Simulation summary

When monoclinic C$_2$Cr$_3$HfN$_2$ in #12 is calculated with r2SCAN, the cell volume V is 148.3 Å³, the number of atoms in the cell is 16 and the volume per atom is 9.268 Å³.
We ran r2SCAN on orthorhombic HgS$_2$Se$_2$Zn$_3$ in #25 and found that its unit cell volume (8 atoms) is 180.9 Å³ and its volume per atom is 22.61 Å³.
When Mg2(SO4)S in Imma is calculated with r2SCAN+rVV10, the unit cell volume (32 atoms) is 454.7 Å³.
We ran PBE on HfZrCN in P3m1 and found that its unit cell volume is 49.69 Å³ and its number of formula units Z is 1.
When monoclinic In$_4$S$_3$Te$_3$ in #12 is calculated with optB88-vdW, the conventional cell volume (20 atoms) is 577.4 Å³.
When orthorhombic osmium diphosphide (OsP$_2$) in #71 is calculated with r2SCAN, the volume of the conventional unit cell is 90.74 Å³ and the number of formula units Z is 2.
When monoclinic Ag$_4$AuSn in #12 is calculated with HSE06, the cell volume V (Z = 2) is 222.4 Å³ and the volume per atom is 18.53 Å³.
When tetragonal PtV$_8$ in #139 is calculated with TM, the unit-cell volume (Z = 2) is 241.4 Å³.